First-principles data

According to r2SCAN, MoNi4Rh (space group #216) has a cell volume of 280.6 Å³, a number of atoms in the cell of 24 and a volume per atom of 11.69 Å³.

According to r2SCAN+rVV10, half-Heusler LiMgP has a conventional cell volume (Z = 4) of 213.0 Å³.

At the PBEsol level, B3SbAs2 (space group Imm2) shows a unit cell volume of 179.7 Å³ and a number of formula units Z of 2.

At the PBEsol level, Ru4Os5Ga3Al3Si9 (space group #2) shows a unit cell volume of 673.0 Å³ and a number of formula units Z of 2.